Computed values

Compound  Symmetry  Functional  Result
CoPt3Ni4  P4/mmm  DFT (r2SCAN)  volume of the unit cell 100.3 Å³; number of formula units Z 1; volume per atom 12.54 Å³
trigonal Al3AsPSb  P3m1, #156  DFT-PBEsol  volume of the unit cell (6 atoms) 144.3 Å³; volume per atom 24.05 Å³
monoclinic AuS2Sb  C2/c, #15  DFT-PBE  volume of the unit cell 968.0 Å³; number of formula units Z 8
monoclinic K2NaNpO4  P2/m, #10  DFT (r2SCAN)  volume of the unit cell (Z = 1) 127.4 Å³
rhombohedral Bi4F3IOTe3  R-3m, #166  r2SCAN+rVV10  volume of the unit cell (hexagonal axes) 1920 Å³; number of formula units Z 6
cubic BaO6Ru2Sr  Fm-3m, #225  SevenNet-l3i5 (machine-learned potential)  volume of the unit cell 522.4 Å³; number of formula units Z 4
tetragonal digallium pentatelluride (Ga2Te5)  I4/m, #87  r2SCAN+rVV10  volume of the unit cell 439.6 Å³; number of atoms in the cell 14
orthorhombic Al4InP3Se3  Pmm2, #25  SCAN+rVV10  volume of the unit cell (Z = 1) 255.8 Å³